Calculated properties

According to G₀W₀@r2SCAN, CaSrSi2F12 in P-42m has a calculated excess of the least direct gap over the band gap by G0W0, before the exciton of 0.00 eV.